Crystal, Symmetry, Theory, Magnetic moment [μB per formula unit]
CuFeO2, P41212, r²SCAN+U, 0.00